Simulation summary

Task: estimate the hybrid DFT (HSE06) result for Na₈Tl₇Ni₈(BF₄)F₄₄ (P1, #1).
Answer: unit cell volume (Z = 1) 1024 Å³